Computed values

* triclinic C₁₆H₃₈Br₂N₂O₂ (P1̄, no. 2): r2SCAN+rVV10 shifted to the HSE06 gap n at 589 nm along the indicatrix axis 38° from the crystallographic c axis 1.63, index of refraction at 589 nm along a principal axis tilted 36° from a 1.64, n (λ = 589 nm, E at 47° to b) 1.65
* KTaVO5 (C2/c): r2SCAN+U shifted to the HSE06 gap index of refraction at 589 nm along a principal axis tilted 26° from a 2.09, real part of the refractive index for E ∥ b at 589 nm 2.20, n at 589 nm along the indicatrix axis 50° from the crystallographic c axis 2.30
* GeSbTe (Pnna): r2SCAN+rVV10 shifted to the HSE06 gap refractive index na at 589 nm 4.12, real part of the refractive index for E ∥ b at 589 nm 4.26, refractive index nc at 589 nm 4.11
* orthorhombic BiInSe₃ (Cmc2₁, no. 36): r2SCAN+rVV10 shifted to the HSE06 gap refractive index na at 589 nm 4.19, real part of the refractive index for E ∥ b at 589 nm 4.33, refractive index nc at 589 nm 4.09
* monoclinic SrPb₅S₆ (C2/m, no. 12): r2SCAN shifted to the HSE06 gap+SOC n at 589 nm along the indicatrix axis 42° from the crystallographic c axis 4.22, index of refraction at 589 nm along a principal axis tilted 23° from a 4.28, real part of the refractive index for E ∥ b at 589 nm 4.35
* orthorhombic C₃H₈MgN₂O₆ (P2₁2₁2₁, no. 19): r2SCAN+rVV10 shifted to the HSE06 gap refractive index na at 589 nm 1.51, real part of the refractive index for E ∥ b at 589 nm 1.52, refractive index nc at 589 nm 1.53
* tetragonal Ba₂In₂O₅ (P4/mmm, no. 123): r2SCAN shifted to the HSE06 gap ordinary refractive index at 589 nm 2.20, refractive index nc at 589 nm 2.06
* monoclinic ZnMoF₅ (C2/c, no. 15): r2SCAN+U shifted to the HSE06 gap n at 589 nm along the indicatrix axis 9° from the crystallographic c axis 1.58, refractive index nearly perpendicular to (100) at a wavelength of 589 nm 1.60, real part of the refractive index for E ∥ b at 589 nm 1.60
* C8H5Br3FNO (P-1): r2SCAN+rVV10 shifted to the HSE06 gap n (λ = 589 nm, E at 56° to b) 1.76, n (λ = 589 nm, E at 37° to b) 1.93, index of refraction at 589 nm along a principal axis tilted 35° from a 2.01
* Mg3Ni3PtO8 (R-3m): r2SCAN+U shifted to the HSE06 gap ordinary refractive index at 589 nm 2.06, refractive index nc at 589 nm 2.04
* trigonal YFe₃(BO₃)₄ (P3₁21, no. 152): r2SCAN+U shifted to the HSE06 gap ordinary refractive index at 589 nm 2.01, refractive index nc at 589 nm 1.92
* tetragonal Cu₃PS₄ (I4̄2m, no. 121): r2SCAN shifted to the HSE06 gap ordinary refractive index at 589 nm 3.16, refractive index nc at 589 nm 3.19
* orthorhombic Rb₂SbF₅ (Cmcm, no. 63): r2SCAN shifted to the HSE06 gap refractive index na at 589 nm 1.60, real part of the refractive index for E ∥ b at 589 nm 1.54, refractive index nc at 589 nm 1.59
* rhombohedral Sr₃Pb(CO₃)₄ (R32, no. 155): r2SCAN shifted to the HSE06 gap ordinary refractive index at 589 nm 1.75, refractive index nc at 589 nm 1.58
* rhombohedral RbLi₂ScBr₆ (R3̄, no. 148): r2SCAN+rVV10 shifted to the HSE06 gap ordinary refractive index at 589 nm 1.78, refractive index nc at 589 nm 1.76
* monoclinic C₁₂H₁₀O₂ (P2₁/c, no. 14): r2SCAN+rVV10 shifted to the HSE06 gap n at 589 nm along the indicatrix axis 18° from the crystallographic c axis 1.67, real part of the refractive index for E ∥ b at 589 nm 1.88, index of refraction at 589 nm along a principal axis tilted 34° from a 2.27
* Be2Br3Cl (Cm): r2SCAN+rVV10 shifted to the HSE06 gap index of refraction at 589 nm along a principal axis tilted 22° from a 1.75, n at 589 nm along the indicatrix axis 50° from the crystallographic c axis 1.78, real part of the refractive index for E ∥ b at 589 nm 1.82
* monoclinic KCa₂BiCl₈ (P2/m, no. 10): r2SCAN+rVV10 shifted to the HSE06 gap n at 589 nm along the indicatrix axis 23° from the crystallographic c axis 1.83, index of refraction at 589 nm along a principal axis tilted 23° from a 1.85, real part of the refractive index for E ∥ b at 589 nm 1.85
* C3H4KN7O (P21): r2SCAN+rVV10 shifted to the HSE06 gap index of refraction at 589 nm along a principal axis tilted 21° from a 1.51, real part of the refractive index for E ∥ b at 589 nm 1.78, n at 589 nm along the indicatrix axis 25° from the crystallographic c axis 1.92
* tetragonal NaSrRuO₄ (I4mm, no. 107): r2SCAN shifted to the HSE06 gap ordinary refractive index at 589 nm 2.92, refractive index nc at 589 nm 2.57
* monoclinic K₂Li₂ThSe₄ (C2/m, no. 12): r2SCAN+rVV10 shifted to the HSE06 gap n at 589 nm along the indicatrix axis 10° from the crystallographic c axis 2.28, index of refraction at 589 nm along a principal axis tilted 11° from a 2.34, real part of the refractive index for E ∥ b at 589 nm 2.39
* HgGa4As4Se (R3m): r2SCAN+rVV10 shifted to the HSE06 gap ordinary refractive index at 589 nm 3.71, refractive index nc at 589 nm 3.86
* rhombohedral RbGdSeS (R3m, no. 160): r2SCAN+rVV10 shifted to the HSE06 gap ordinary refractive index at 589 nm 2.41, refractive index nc at 589 nm 2.27
* triclinic C₁₆H₂₄N₂NiO₁₄S₂ (P1̄, no. 2): r2SCAN+rVV10 shifted to the HSE06 gap index of refraction at 589 nm along a principal axis tilted 23° from a 1.56, n (λ = 589 nm, E at 53° to b) 1.88, n (λ = 589 nm, E at 41° to b) 2.81